First-principles data

r²SCAN run on Co3Zn2Ge2(01-15) surface (space group R-3m) finished: work function Φ = 4.4 eV
r²SCAN run on Cu2CdSnSeS3(20-1) surface (space group Cm), top layer Cu2SeS, then CdSnS2 finished: work function Φ = 5.6 eV
r²SCAN run on Zr2Rh (space group I4/mcm), (110) surface, ending in 2 Zr over Zr finished: work function Φ = 3.5 eV
HSEsol run on GaGe2Bi(110) surface (space group I-42d), film thickness 10.6 Å finished: work function Φ = 4.3 eV
r²SCAN run on Fe6Ge5(001) surface (space group C2/m), top layer 2 Ge, then 2 Fe finished: work function Φ = 4.5 eV
GGA-PBEsol run on ZrGaAl2(221) surface (space group P4/mmm) finished: work function Φ = 4.2 eV
r²SCAN run on FeAsP(110) surface (space group Pmn21), without spin polarization finished: work function Φ = 5.0 eV
r²SCAN run on Ti2ZnGe3(010) surface (space group Amm2), film thickness 9.1 Å finished: work function Φ = 4.7 eV
r²SCAN run on Zintl phase NaTl(331) surface finished: work function Φ = 2.9 eV
r²SCAN run on L10 MnIr(201) surface (space group P4/mmm) finished: work function Φ = 4.5 eV
r²SCAN run on Ti3Cu3O (space group Fd-3m), (111) surface, ending in 3 Cu over 3 Ti finished: work function Φ = 4.2 eV
r²SCAN run on W2Mo(110) surface (space group Fmmm) finished: work function Φ = 4.3 eV